According to PBEsol+DMFT at 600 K with a fixed double counting, Cu3Ni3Co8 [R-3m, no. 166] has a share of the density of states projected onto magnetic ions at the poorer gap edge in dynamical mean-field theory (0 if there is no gap or a wide band sets it) of 0.0 %.
According to DFT-HSE06, zinc-blende CdSe (at 4.5 GPa) has a calculated band gap Eg of 1.4 eV. As measured, CdSe (sphalerite, F-43m) at ambient pressure has a band gap of 1.7 eV (300 K, direct).
According to DFT-r2SCAN, PdSiGe [I-4m2, no. 119] (remark: without LO-TO splitting) has a highest-frequency Γ mode without LO–TO splitting of 213 cm^-1.
According to HSE06 with charge correction, with the valence edge from PBE+U shifted to HSE06, the Ba defect in Ga23In13N36 (layer thickness 6 nm) has a trap energy measured from the top of the valence band of 1.032 eV.